MgZr6In [P4/mmm] by r2SCAN => electric field gradient V_zz at Mg -0.08 ×10²¹ V/m², EFG asymmetry parameter η at the Mg site 0.00, absolute value of eQV_zz/h at the magnesium nucleus 0.381 MHz, maximum magnesium nuclear quadrupole resonance (NQR) frequency 0.114 MHz, electric field gradient V_zz at In 0.82 ×10²¹ V/m², EFG asymmetry parameter η at the In site 0.00
CsHgHF6 [Cm, No. 8] by r2SCAN => F 2p PDOS per atom integrated over occupied states 5.6, occupied F 2p band centre relative to the VBM -2.37 eV